Simulation summary

InGa3As4 (P-43m), holes by r2SCAN + SOC (remark: The undoped crystal's own electrons and holes change the coefficient by 10 μV/K or more up to 10¹⁸ per cm³ at 600 K and up to 10¹⁹ at 900 K, and the second set's often at heavier doping and lower temperature too. Those values hang on the gap, and on giving electrons and holes the same relaxation time. r2SCAN usually makes a gap too narrow. HSE06 gives these bands a gap of 0.89 eV) -> thermopower at 600 K for a doping level of 1e+18 cm⁻³ 545 μV K⁻¹, thermopower at 600 K for a doping level of 1e+19 cm⁻³ 362 μV K⁻¹, thermopower at 600 K for a doping level of 1e+20 cm⁻³ 186 μV K⁻¹, thermopower at 600 K for a doping level of 1e+21 cm⁻³ 76 μV K⁻¹
BaTa₂O₆ (Pbam, no. 55), n-type carriers by r2SCAN + SOC -> thermopower at 600 K for a doping level of 1e+18 cm⁻³ -694 μV K⁻¹, thermopower at 600 K for a doping level of 1e+19 cm⁻³ -496 μV K⁻¹, thermopower at 600 K for a doping level of 1e+20 cm⁻³ -300 μV K⁻¹, thermopower at 600 K for a doping level of 1e+21 cm⁻³ -124 μV K⁻¹